DFT results

Crystal; Symmetry; System; Method; Remark; Result
TaCo4Au; F-43m; -; r2SCAN meta-GGA; -; "per-atom electron population of the occupied Ta(5d) states 4.2; EF-referenced center of mass of the occupied Ta 5d partial DOS -3.10 eV; per-atom electron population of the occupied Co(3d) states 7.8; EF-referenced center of mass of the occupied Co 3d partial DOS -2.90 eV; per-atom electron population of the occupied Au(5d) states 9.6; EF-referenced center of mass of the occupied Au 5d partial DOS -5.61 eV"
Ca2Pd4AuSb3; P-4m2; -; r2SCAN meta-GGA; -; D(EF) 0.50 per eV per atom
LaNiZr2N4; Cmcm; -; r2SCAN meta-GGA; metallic, and in good metals electrons carry most of the heat; "K/G 1.74; longitudinal wave velocity 7.14 km/s; shear wave velocity 4.07 km/s; mean sound velocity vm 4.53 km/s; Debye temperature TD 577 K; minimum lattice thermal conductivity κ_min 1.6 W/(m·K)"
SrZnNiF6(10-10); P-31c; terminated by Zn (out of ZnNi), with half a plane of F, half a plane of F, Ni (out of ZnNi) and Sr2F4 beneath, from the bulk band edges; r2SCAN+U; -; valence band maximum below the vacuum level 7.47 eV
Tl2Zr(AsO4)2; P-3; -; r2SCAN meta-GGA; -; "hull distance 18 meV per atom; cohesive energy per atom 4.79 eV per atom; mass per unit volume 5.51 g/cm3; energy of formation including the spin-orbit interaction -1.812 eV per atom"
Zr2MnIr2NiAl2; P-4m2; -; HSE06 hybrid DFT; -; E_form -0.67 eV per atom
MgHg2S3; Cm; -; GGA-PBEsol; doubtful: it relaxed to a cell whose proportions differ from the given one's by over 8%; E_form -0.60 eV per atom
W2MoS4Te2; Cm; sheet, 1 layer; PET-OMat-S+D3(BJ) (machine-learned potential); -; energy of cleavage 0.55 J m-2
Pu3I3Cl5; P-62m; -; r2SCAN+U; -; "magnitude of ms(Pu) with SOC 4.88 μ_B; net spin magnetic moment including spin–orbit interaction 15.57 μB per formula unit"
K-phase YSiO2N; C2/c; point defect Zr_Y, 4e (0, 0.01, 0.25); r2SCAN with HSE06 band edges; By its imaginary polar vibration the perfect crystal would distort at 0 K, and these numbers are for the undistorted form; "zero-phonon line for hole capture in charge state 0 4.73 eV; Franck-Condon shift dFC for capture of a hole by a center of charge 0 1.27 eV; average vibrational quantum for hole capture by a center of charge 0 69 meV; classical activation barrier to radiationless hole capture at a centre of charge 0 2.35 eV; emission maximum assuming radiative hole capture by a center of charge 0 3.46 eV; emission bandwidth at 300 K for hole capture by a center of charge 0 0.75 eV"
CoP4O12; P-1; -; r2SCAN+U; -; "average Bader charge of Co 1.93 e; average Bader charge of P 3.87 e; average Bader charge of O -1.45 e"
Xe(110) covered by InAs(110); -; -; r2SCAN+rVV10 with HSE06 band edges; -; "Ev(InAs) - Ev(Xe) 3.28 eV; Ec(InAs) - Ec(Xe) -3.40 eV"
MgRh2Sn; Fm-3m; -; Meep, on r2SCAN; -; "wire-grid extinction ratio (ER) at λ = 248 nm 27.9 dB; wire-grid transmission for the passed polarisation at 248 nm 45 %"
gamma-Si3N4; Fd-3m; (111) biaxial strain, ε∥ = +3%, ε⊥ = 0; TM; -; "median optical transition energy 9.592 eV; strain energy 36.20 meV per atom; average of the two in-plane principal stresses (tension taken as positive) 22.28 GPa"
MgZn2Se3; P-3m1; -; HSE06 hybrid DFT; -; calculated bandgap 0.64 eV
BaSr(CN2)I2; Cm; -; r2SCAN+rVV10; -; "hole mass along an axis tilted 10° from [10−1] 0.60 m₀; hole mass along an axis tilted 25° from [101] 2.1 m₀; effective hole mass parallel to b 2.6 m₀"
Ba2PdAu6Si; R-3m; -; r2SCAN meta-GGA; -; "zz component of the Ba electric-field-gradient tensor in its principal axis system 0.73 ×10²¹ V/m²; barium electric field gradient (EFG) asymmetry parameter 0.00; Ba quadrupolar coupling constant CQ (absolute value) 4.17 MHz; highest nuclear quadrupole resonance frequency of barium 2.09 MHz; zz component of the Pd electric-field-gradient tensor in its principal axis system -5.91 ×10²¹ V/m²; palladium electric field gradient (EFG) asymmetry parameter 0.00"
PrTa3O9; P21/m; -; r2SCAN meta-GGA; -; conduction-band effective mass 0.94 m₀
Ti3Sb on AlN(10-10); -; -; r2SCAN meta-GGA; -; interfacial energy σ 1.44 J m-2
Fe5Rh; Cmmm; -; r2SCAN meta-GGA; -; magnetic moment 2.47 μB/atom
Bi3O5; P-1; -; r2SCAN shifted to the HSE06 gap; -; "calculated absorption onset relative to the band gap 0.16 eV; direct-transition absorption onset at α = 10 × 10⁴ cm⁻¹ 2.55 eV; direct-transition absorption coefficient α(589 nm) 0.00 per μm; photovoltaic efficiency limit of a 0.5 μm film from direct optical transitions 14.2 %"
LaMoN3; Pmc21; -0.8% uniaxial strain along [010]; GGA-PBEsol; -; lowest zone-center optical phonon frequency (negative if imaginary) -167.1 1/cm
YMg3Pd; P21/m; -; r2SCAN meta-GGA; -; "zz component of the Y electric-field-gradient tensor in its principal axis system 4.79 ×10²¹ V/m²; yttrium electric field gradient (EFG) asymmetry parameter 0.43; zz component of the Pd electric-field-gradient tensor in its principal axis system 9.96 ×10²¹ V/m²; palladium electric field gradient (EFG) asymmetry parameter 0.50; Pd quadrupolar coupling constant CQ (absolute value) 159 MHz; highest nuclear quadrupole resonance frequency of palladium 45.7 MHz"
Fe2Al2Si3; P1; -; r2SCAN meta-GGA; -; magnetic moment 0.00 μB/atom